Computed values

At the MACE-MPA-0+D3(BJ) (machine-learned potential) level, cubic perovskite LiTaO3 shows a unit cell volume (Z = 1) of 61.45 Å³.